Computed values

rhombohedral Ti5Al2C3(0001)/monoclinic hafnium trisulfide (001) | r2SCAN+rVV10 (remark: this method failed a lab check: work of separation) | W_sep: 3.88 J m⁻²
stannite-type Cu2CdSnTe4(103)/orthorhombic Li2PdO2(001) | r2SCAN+rVV10 | W_sep: 0.42 J m⁻² | shortest nearest-neighbour distance across the interface: 2.17 Å | interfacial dipole: 1.11 eV
Fm-3m MgO(100) on Fm-3m SrO(100) | r2SCAN+rVV10 | W_sep: 0.51 J m⁻² | shortest nearest-neighbour distance across the interface: 2.20 Å | interfacial dipole: 0.82 eV
film of rhodium(001) on wolframite-structured indium tantalate (−111) | r2SCAN+rVV10 (remark: this method failed a lab check: a work of adhesion's change between two substrates) | W_sep: 1.56 J m⁻² | work of adhesion Wad (at most 2γ_metal): 1.56 J m⁻² | contact angle θ: 120 degrees
Fd-3m ZnRh2O4(111) on P63/mmc MoTe2(0001) | r2SCAN+rVV10 | W_sep: 1.02 J m⁻² | shortest nearest-neighbour distance across the interface: 2.55 Å | interfacial dipole: -0.0292 eV
P-3m1 Sb2Te(0001) on Im-3m W(110), fit 4 | r2SCAN+rVV10 | W_sep: 1.83 J m⁻² | shortest nearest-neighbour distance across the interface: 2.68 Å | contact potential Vc: -0.596 eV
anti-ThCr2Si2-type La2BiO2(101)/cubic germanium telluride (111) | r2SCAN+rVV10 (remark: this method failed a lab check: work of separation) | W_sep: 0.880 J m⁻²
cubic zirconium nitride (100)/cubic yttrium dihydride (111) | r2SCAN+rVV10 | W_sep: 1.63 J m⁻² | shortest nearest-neighbour distance across the interface: 2.11 Å | contact potential Vc: -0.720 eV
ferroelectric orthorhombic hafnium oxide (100)/tetragonal zinc diphosphide (001) | r2SCAN+rVV10 | W_sep: 0.958 J m⁻² | shortest nearest-neighbour distance across the interface: 2.03 Å | interfacial dipole: 0.261 eV
hexagonal chromium aluminum carbide (0001)/ferroelectric orthorhombic hafnium oxide (210) | r2SCAN+rVV10 (remark: this method failed a lab check: work of separation) | W_sep: 1.82 J m⁻²
cubic potassium zinc fluoride (100)/hexagonal copper aluminum oxide (10-10) | r2SCAN+rVV10 | W_sep: 1.02 J m⁻² | shortest nearest-neighbour distance across the interface: 1.87 Å | interfacial dipole: -1.22 eV
B1 magnesium oxide (100)/hexagonal Al5C3N(0001) | r2SCAN+rVV10 | W_sep: 1.01 J m⁻² | shortest nearest-neighbour distance across the interface: 2.02 Å | interfacial dipole: -1.16 eV